Simulation summary

## SrRuTeO6 (P312)
r2SCAN results
E_f: -1.8 eV atom⁻¹

## Hf₂CoNi (P2₁/m, no. 11)
r2SCAN results
E_f: -0.4 eV atom⁻¹

## Ba3Ga2As4 (C2/c)
r2SCAN+rVV10 results
E_f: -1.1 eV atom⁻¹

## RhNiSi₄ (R3̄m, no. 166)
PBEsol results
E_f: -0.5 eV atom⁻¹

## La₃SbO₇ (Cmcm, no. 63)
r2SCAN results
E_f: -3.2 eV atom⁻¹

## Hf₂PS₂ (R3̄m, no. 166)
rVV10 results
E_f: -1.5 eV atom⁻¹

## Ni2AgGa (P4/mmm)
r2SCAN results
E_f: -0.1 eV atom⁻¹

## Y2NiGa (P21/m)
r2SCAN results
E_f: -0.5 eV atom⁻¹

## Ca4As3 (I-43d)
r2SCAN+rVV10 results
E_f: -1.3 eV atom⁻¹

## TaRuAl (Imma, no. 74)
PBEsol results
E_f: -0.3 eV atom⁻¹

## FeSb₂ (Pnnm, no. 58)
r2SCAN results
E_f: 0.1 eV atom⁻¹
experiment: formation enthalpy = -15.1 kJ/mol (298 K)

## Nd₂NiIn (Cmcm, no. 63)
PBEsol results
E_f: -0.4 eV atom⁻¹